First-principles data

In3BNP3 (Cm, monoclinic)
functional: MACE-MPA-0 (machine-learned potential)
unit-cell volume: 307.3 Å³
number of formula units Z: 2

K2RuOsO2Cl8 (P-1, triclinic)
functional: rev-vdW-DF2
remark: doubtful: it relaxed to a cell whose proportions differ from the given one's by over 8%
unit-cell volume: 307.3 Å³
number of atoms in the cell: 14
volume per atom: 21.95 Å³

PuTl3 (Pm-3m, cubic)
functional: HSE
unit-cell volume: 108.4 Å³
number of atoms in the cell: 4

Sr4GaBi (C2/c)
functional: r²SCAN
unit-cell volume (Z = 4): 972.3 Å³
volume per atom: 40.51 Å³

Cu2Ge2O5 (P2/m, monoclinic)
functional: r²SCAN
unit-cell volume: 771.1 Å³
number of atoms in the cell: 72

C38H22 (P21/c)
functional: PET-OMat-S+D3(BJ) (machine-learned potential)
unit-cell volume: 1254 Å³
number of formula units Z: 2
volume per atom: 10.45 Å³

LiBa2RuO6 (Fm-3m)
functional: r²SCAN
unit-cell volume: 523.8 Å³
number of atoms in the cell: 40

LaMnRuP2 (F222, orthorhombic)
functional: GGA-PBEsol
unit-cell volume: 970.9 Å³
number of atoms in the cell: 60

SrCo2N2 (I4/mcm, tetragonal)
functional: PET-OMat-S (machine-learned potential)
unit-cell volume (20 atoms): 309.0 Å³

Mn2FePd8 (C2/m, monoclinic)
functional: r²SCAN
unit-cell volume: 323.6 Å³
number of atoms in the cell: 22

BeOsPb (I4mm)
functional: MACE-MPA-0 (machine-learned potential)
unit-cell volume (Z = 2): 98.89 Å³

Cd2Zn2SeTe3 (P3m1, trigonal)
functional: vdW-DF3-opt1
unit-cell volume (8 atoms): 235.8 Å³
volume per atom: 29.47 Å³

Ta2TiSiC4 (P3m1, trigonal)
functional: r²SCAN
unit-cell volume (Z = 1): 103.5 Å³

TiTaNb2N4 (P3m1, trigonal)
functional: GGA-PBEsol
unit-cell volume (8 atoms): 83.06 Å³

CdZn3SeSTe2 (Cm)
functional: DFT-LDA
unit-cell volume (16 atoms): 404.6 Å³
volume per atom: 25.28 Å³

Hf2Sn (I4/mcm, tetragonal)
functional: HSE12s
unit-cell volume (12 atoms): 266.6 Å³

Zr19C16As4 (C2/m, monoclinic)
functional: r²SCAN
unit-cell volume (78 atoms): 1119 Å³

scandium oxyiodide (ScOI) (Pmmn, orthorhombic)
functional: r2SCAN+rVV10
unit-cell volume (Z = 2): 137.6 Å³

Lu3Ta2N5O2 (I4/mmm, tetragonal)
functional: MACE-MPA-0 (machine-learned potential)
unit-cell volume (Z = 2): 313.4 Å³

ScHfGa6 (P4/mmm, tetragonal)
functional: HSE
unit-cell volume (8 atoms): 136.6 Å³

Hg2STe (P3m1, trigonal)
functional: GGA-PBE
unit-cell volume: 127.6 Å³
number of atoms in the cell: 4

Cr2RhCu (P4/mmm, tetragonal)
functional: r²SCAN
unit-cell volume (Z = 1): 53.22 Å³

MgCd4Te5 (R3m, rhombohedral)
functional: GGA-PBEsol
unit-cell volume (hexagonal axes): 1020 Å³
number of atoms in the cell: 30

Cu2ZnSnTe3Se (Cm)
functional: HSE
unit-cell volume (Z = 2): 440.6 Å³

FeRuIrGe (P4/nmm)
functional: r²SCAN
unit-cell volume: 108.2 Å³
number of atoms in the cell: 8

Pb4TeS3 (Pm-3m)
functional: rev-vdW-DF2
unit-cell volume (8 atoms): 240.5 Å³

MnCu5P (P4/mmm)
functional: GGA-PBEsol
unit-cell volume (7 atoms): 88.57 Å³

WRh4 (I4/m, tetragonal)
functional: rMS-RPBEl
unit-cell volume (10 atoms): 140.5 Å³
volume per atom: 14.05 Å³

La4C3 (I-43d, cubic)
functional: r²SCAN
unit-cell volume: 616.0 Å³
number of formula units Z: 4

BaSr2CaO4 (Cmmm, orthorhombic)
functional: rigid-ion Morse (force field)
unit-cell volume (16 atoms): 270.2 Å³
volume per atom: 16.89 Å³

Rb2Na2OBr2 (I4/mmm, tetragonal)
functional: PBE+D3(BJ)
unit-cell volume: 440.1 Å³
number of atoms in the cell: 14

chromium tetraphosphide (CrP4) (C2/c, monoclinic)
functional: optB86b-vdW
unit-cell volume (20 atoms): 297.4 Å³